Simulation summary

Q: What does r2SCAN give for intermetallic Zr₂FeNi₃ (R3̄m)?
A: The volume of the conventional unit cell (hexagonal axes, Z = 3) is 255.4 Å³.

Task: estimate the vdW-DF-C09 result for FeSeS (Pmn2₁).
Answer: unit cell volume 89.77 Å³, number of formula units Z 2 and volume per atom 14.96 Å³

Task: estimate the r2SCAN+SOC result for intermetallic Lu₅Ir₂ (C2/c).
Answer: volume of the conventional unit cell (Z = 4) 672.7 Å³ and volume per atom 24.02 Å³

Task: estimate the MACE-MPA-0 (machine-learned potential) result for Cu₂ZnSnSeTe₃ (Cm).
Answer: unit cell volume 451.1 Å³ and number of formula units Z 2